{"formula": "Ca3GeTe4", "sg": "Pmn21", "xc": "r2SCAN+rVV10", "electron DOS mass mde [mₑ]": 1.0, "NC (300 K) [per cm³]": 2.5e+19, "energy separation to the next conduction band [eV]": 0.00, "hole mass [mₑ]": 0.75, "hole density-of-states effective mass [mₑ]": 2.0, "effective density of states at the valence band edge at 300 K [per cm³]": 6.9e+19}
{"formula": "Sr2CoMoO6", "sg": "P-1", "xc": "r2SCAN+U", "effective hole mass along a direction 8° from the a axis [mₑ]": 2.5, "hole effective mass at 29° from the c axis [mₑ]": 7.1, "hole effective mass at 20° from the normal to the ac plane [mₑ]": 14}
{"formula": "SrGaAs", "sg": "Pnma", "xc": "r2SCAN+rVV10", "rms displacement u_rms of Sr along [100] at T = 298 K [Å]": 0.101, "√⟨u_b²⟩ of Sr at 298 K [Å]": 0.098, "root mean square atomic displacement (Sr, ∥ c, 298 K) [Å]": 0.105, "rms displacement u_rms of Ga along [100] at T = 298 K [Å]": 0.106, "√⟨u_b²⟩ of Ga at 298 K [Å]": 0.104, "root mean square atomic displacement (Ga, ∥ c, 298 K) [Å]": 0.095}
{"formula": "Hf3Cu4Zn2", "sg": "C2/m", "xc": "DFT (r2SCAN)", "real part of the dielectric function at 633 nm": -6.8, "imaginary part of the dielectric function at 633 nm": 23}